Simulation summary

| Crystal | Symmetry | Functional | Remark | Result |
|---|---|---|---|---|
| monoclinic HfEu2BaO6 | C2/m, No. 12 | r2SCAN | - | cell volume (20 atoms) 382.4 Å³ |
| orthorhombic silver thiophosphate (Ag3PS4) | Pmn21, No. 31 | r2SCAN+D4 | - | cell volume 335.2 Å³; number of formula units Z 2; volume per atom 20.95 Å³ |
| monoclinic PdGeTe4 | P2/m, No. 10 | LDA | - | cell volume (Z = 1) 151.4 Å³; volume per atom 25.24 Å³ |
| tetragonal In2SnTi5O2 | I4/mmm, No. 139 | PBEsol | - | cell volume 312.3 Å³; number of formula units Z 2 |
| tetragonal Hg2BaPAs | P4mm, No. 99 | r2SCAN | - | cell volume 152.2 Å³; number of formula units Z 1 |
| SnSTe | R3m | PBE+D3(BJ) | - | cell volume (hexagonal axes, 9 atoms) 230.7 Å³ |
| SrPt3Zn2 | P6/mmm | PBEsol | - | cell volume (6 atoms) 106.6 Å³ |
| LaPd6Bi | P4/mmm | OFR2 | - | cell volume 139.9 Å³; number of atoms in the cell 8 |
| rhombohedral Mg3Hg4Se2Te5 | R3m, No. 160 | PET-OMat-S (machine-learned potential) | - | cell volume (hexagonal axes) 1423 Å³; number of formula units Z 3 |
| rutile zinc fluoride | P42/mnm, No. 136 | PBE | - | cell volume 73.01 Å³; number of atoms in the cell 6 |
| Pt6Cu2Zn | Fmmm | optB88-vdW | - | cell volume (Z = 4) 528.5 Å³ |
| cubic manganese ditelluride (MnTe2) | Pa-3, No. 205 | PBEsol | - | cell volume 247.2 Å³; number of formula units Z 4 |
| tetragonal TiSnO3 | - | PBEsol | - | cell volume (5 atoms) 64.62 Å³ |
| Fr8Hg2AsP3 | Pm | HSE06 | - | cell volume 679.4 Å³; number of atoms in the cell 14 |
| rhombohedral BiAgO2 | R-3m, No. 166 | r2SCAN | - | cell volume (hexagonal axes, 12 atoms) 220.4 Å³ |
| antiperovskite SnCa3O | Pm-3m, No. 221 | r2SCAN | - | cell volume (5 atoms) 112.5 Å³; volume per atom 22.49 Å³ |
| cubic hafnium disulfide (HfS2) | Fd-3m, No. 227 | LDA | - | cell volume (48 atoms) 1025 Å³ |
| orthorhombic MoNb4B5 | Cmcm, No. 63 | PBE | - | cell volume 449.6 Å³; number of atoms in the cell 40; volume per atom 11.24 Å³ |
| monoclinic Fe2Ti5Zr6HfSe4 | Cm, No. 8 | PET-OMat-S (machine-learned potential) | - | cell volume 644.9 Å³; number of formula units Z 2; volume per atom 17.91 Å³ |
| Pr2CuO4 | I4/mmm | r2SCAN | doubtful | cell volume 195.8 Å³; number of atoms in the cell 14; volume per atom 13.98 Å³ |
| Ce2Th3N6H2 | R-3m | r2SCAN+rVV10 | - | cell volume (hexagonal axes, Z = 3) 599.4 Å³ |
| HgSO4 | I41/amd | r2SCAN+rVV10 | - | cell volume (24 atoms) 307.9 Å³ |
| Y7LuC3N | R3m | HSE06 | - | cell volume (hexagonal axes) 796.5 Å³; number of atoms in the cell 36; volume per atom 22.13 Å³ |
| orthorhombic SnAuRbTe3 | Ibam, No. 72 | r2SCAN | - | cell volume 1864 Å³; number of atoms in the cell 48 |